Task: estimate the r2SCAN meta-GGA result for Sc4TiVPt6 (C2/m, no. 12).
Answer: minimum optical phonon frequency ω_min at the Γ point (imaginary modes negative) -30.54 1/cm

Task: estimate the r2SCAN meta-GGA result for RuSn on a-Al2O3 (remark: a learned potential made the glass; this method failed a lab check: effective work function on HfO₂).
Answer: effective work function (EWF) 4.37 eV

Task: estimate the HSE06 hybrid DFT result for HfTa2O7 (Pnma, no. 62).
Answer: calculated energy band gap 4.8 eV

Task: estimate the r2SCAN meta-GGA result for LiRh2Al (Fm-3m).
Answer: length of lattice vector a 5.870 angstrom, mass per unit volume 7.872 g/cm3 and mean nearest-neighbor separation 2.542 angstrom

Task: estimate the HSE06 hybrid DFT result for K2VBr3F (Immm) (remark: not the ground state).
Answer: mass per unit volume 3.381 g/cm3, mean nearest-neighbor separation 2.684 angstrom, length of lattice vector a 4.168 angstrom, b-axis lattice constant 5.336 angstrom, lattice parameter c 17.13 angstrom and average distance from the Br site to its first coordination shell 2.686 angstrom

Q: What does r2SCAN with spin–orbit coupling give for conduction-band electrons in Ba2ZnO3 (C2/c, no. 15)?
A: The max. power factor/τ (T = 300 K) is 5.4 ×10¹⁰ W/(m K² s), the max. power factor/τ (T = 600 K) is 16 ×10¹⁰ W/(m K² s) and the max. power factor/τ (T = 900 K) is 27 ×10¹⁰ W/(m K² s).

Task: estimate the r2SCAN meta-GGA result for LuRhZn4 (F-43m).
Answer: zinc 3d occupation number per atom 9.9 and occupied Zn 3d band center relative to the valence band maximum -8.10 eV

Q: What does PBEsol+SOC give for a neutral Br vacancy (V_Br) (next to 3 Cd) in CdMnBr4 (R-3m, no. 166) (24-atom cell) (remark: doubtful: the moment doesn't fit the electron count, so bands are partly filled on this k-mesh)?
A: The total spin moment ms of the cell is 20.55 μB, the largest single-site spin moment (m_max) is 4.424 μB and the maximum absolute local orbital moment is 0.010 μB.